DFT results

Crystal & Space group & System & Method & Result \\
\hline
La3Pt4Zn4 & Immm & - & r2SCAN meta-GGA & width of the hyperbolic region 0.00 eV; mean interband ε″ (800–2500 nm) 44 \\
Rb$_3$V$_5$O$_{14}$ & P31m & absolute temperature 300 K & r2SCAN meta-GGA & κ$_{lat}$ 1.0 W m-1 K-1; lattice contribution to thermal conductivity in the isotopically pure limit 1.0 W m-1 K-1; thermal diffusivity α (lattice only) 0.52 mm²/s; constant-volume heat capacity 1.97 MJ/(m³ K) \\
SnBaTl$_{2}$Se$_{4}$ & No. 121 & - & HSE06 hybrid DFT & calculated smallest valence-to-conduction band separation at the same k-point 1.49 eV; calculated band-gap energy (incl. SOC) 1.18 eV; calculated SOC-corrected minimum direct gap 1.31 eV \\
AgZn2AlSe4 & I-42m & holes & HSE06 + SOC & thermoelectric power at 900 K and a carrier density of 1e+18 cm⁻³ 723 uV/K; thermoelectric power at 900 K and a carrier density of 1e+19 cm⁻³ 525 uV/K; thermoelectric power at 900 K and a carrier density of 1e+20 cm⁻³ 331 uV/K; thermoelectric power at 900 K and a carrier density of 1e+21 cm⁻³ 163 uV/K \\